Calculated properties

ordered CsK0.5Rb0.5Te (space group P-4m2, No. 115)
functional: LDA
mixing energy relative to CsRbTe and CsKTe in the F-43m structure: 0.420 meV per atom